DFT results

Compound, Symmetry, Functional, Electronic specific heat coefficient C_el/T [mJ/(mol K²)]
InVTa, "Imma, No. 74", PBEsol+DMFT, 7.533
TiZr3O, "Pm-3m, No. 221", PBEsol+DMFT, 11.145